First-principles data

| Compound | Symmetry | System | Method | Remark | Result |
|---|---|---|---|---|---|
| Cl₃I₆Rb₃Sb₂ | P3̄m1, no. 164 | 121Sb nuclear gamma resonance (NGR) spectrum | r²SCAN+rVV10 | - | Sb IS vs. InSb -8.21 mm/s; quadrupolar coupling constant at the Sb nucleus 2.08 mm/s; principal component of the electric field gradient at the antimony site -4.74 ×10²¹ V/m²; EFG asymmetry parameter η at the Sb site 0.00 |
| LaMgNi₂P₂ | P3̄m1, no. 164 | -1.5% biaxial strain in the (11-20) plane | r²SCAN | - | average volume per atom 15.7 A^3/atom |
| MgGa2TiO6 | R3 | - | r²SCAN | - | ordinary refractive index 2.117; refractive index for light polarized along the c axis 2.046 |
| ordered In₀.₂₅Al₀.₇₅P₀.₇₅Sb₀.₂₅ | Amm2, no. 38 | - | r²SCAN | without LO-TO splitting | highest optical phonon frequency at Γ 395 cm^-1 |